Simulation summary

the Pb3Tc–a-Al2O3 interface was studied in r²SCAN with HSE06 band edges (remark: a learned potential made the glass; doubtful), where its hole barrier equals 4.256 eV. Within r²SCAN+rVV10, cubic La2O3 (110) on an orthorhombic Sb2S3 (100) substrate is found to have a work of separation of 0.63 J/m², a shortest distance across of 2.01 Å and an interface dipole of -1.89 eV. Within MACE-MPA-0 (machine-learned potential), Al2BIn2N5 in R3m is found to have a lowest optical phonon at the zone centre (negative if imaginary) of 45.62 cm⁻¹. Within LDA, Hf4Ni3 in P6/mmm is found to have a volume of 15.4 Å³ per atom. Within rVV10, an isolated sheet of Br4NbOTl in C2 (layer count 2) is found to have a cleavage energy of 0.32 J/m². Within r2SCAN, BNi2Pt in Cmcm is found to have a states at Fermi level with spin-orbit coupling of 0.51 per eV per atom and a cohesive energy with spin-orbit coupling of 5.35 eV/atom. Se3Sn3Te in P2_1/m was studied in r²SCAN+rVV10, where its bulk modulus equals 32 GPa. AsRhSc in P-62m was studied in r2SCAN, where its unscreened plasma energy of free electrons equals 2.94 eV, its least unscreened plasma energy over polarisations equals 2.30 eV, its lowest plasmon equals 19.73 eV, its sunlight absorbed by an opaque piece equals 53 %, its daylight through a 10 nm film equals 28 % and its width of hyperbolic range equals 0.00 eV. Within r2SCAN, B2Na2O6Pb in R-3 is found to have an electrons per atom (filled shells, O 2p) of 5.0 and a band centre from the valence band top (filled shells, O 2p) of -2.47 eV. Within r2SCAN, Ga3La2Ni2Zn in Cmmm is found to have a plasma frequency of 3.64 eV, a rms Fermi velocity of 3.81 ×10⁵ m/s, a resistivity times mean free path of 15.2 ×10⁻¹⁶ Ω m², a lowest plasma frequency of 2.82 eV, a highest plasma frequency of 4.29 eV and a resistivity times mean free path along best axis of 11.1 ×10⁻¹⁶ Ω m². Nb2PtZr in Ama2 was studied in r2SCAN, where its density of states within about 0.2 eV of the Fermi level equals 0.607 states/eV per atom. Within PBE0, a complex of silicon-site boron and nitrogen-site oxygen in β-N4Si3 is found to have a transition level above valence band (0/-2) of 5.48 eV. monoclinic AlNbO4 (001) on a hexagonal CdS (10-10) substrate was studied in r²SCAN+rVV10, where its work of separation equals 0.434 J/m², its shortest distance across equals 2.37 Å and its interface dipole equals -0.717 eV. Within r2SCAN, La8CuGa2 in C2/m is found to have a reflectance (450 nm) of 65 %, a reflectance (550 nm) of 66 %, a reflectance (633 nm) of 65 % and a reflectance (650 nm) of 65 %. Within dielectric-dependent hybrid r²SCAN, GeN2Zn in Pna2_1 is found to have a calculated band gap with spin-orbit coupling of 3.76 eV. Experimentally, GeN2Zn (orthorhombic, Pna21) has a band gap of 3.3 eV (direct). Within GW (G0W0@r²SCAN), Ho2O7Sn2 in Fd-3m (remark: 4f levels left out) is found to have a calculated band gap of 5.14 eV. A gallium vacancy in AgGaMg2S4 in I-42m (at the allowed chemical potentials that minimize its formation energy) was studied in r²SCAN with HSE06 band edges (remark: further charges may be stable), where its formation energy with Fermi level in mid gap equals 2.90 eV. Br8In3SnTl3 in R-3m was studied in r²SCAN+rVV10, where its distance to the next valence band equals 0.00 eV. Within r2SCAN, Pd2SbY5 in I4/mcm is found to have a unscreened plasma energy of free electrons of 1.92 eV, a least unscreened plasma energy over polarisations of 1.86 eV, a lowest plasmon of 12.92 eV, a plasmonic quality −ε1/ε2 at 633 nm of 0.33, a sunlight absorbed by an opaque piece of 46 % and a daylight through a 10 nm film of 42 %. InP3Sr3 in Cmce was studied in r²SCAN+rVV10, where its elastic constant (C44) equals 27.7 GPa, its elastic constant (C55) equals 25.5 GPa and its elastic constant (C66) equals 22.8 GPa. Mg2O7SrTi2 in Imm2 was studied in r2SCAN, where its electron density of states mass equals 3.9 m_e, its effective density of conduction states at 300 K equals 1.9e+20 per cm³, its distance to the next conduction band equals 0.21 eV, its hole mass equals 1.7 m_e, its hole density of states mass equals 3.7 m_e and its effective density of valence states at 300 K equals 1.8e+20 per cm³. O4TaTl in P2/c was studied in HSE06, where its calculated band gap equals 3.66 eV. AgAuO4Sr2 in C2/m was studied in HSE06, where its volume equals 15.7 Å³ per atom. Within r2SCAN, Bi2CoTi4 in I4/mcm is found to have a rms displacement along one axis at 298 K (Ti) of 0.082 Å, a rms displacement along one axis at 298 K (Co) of 0.091 Å and a rms displacement along one axis at 298 K (Bi) of 0.083 Å.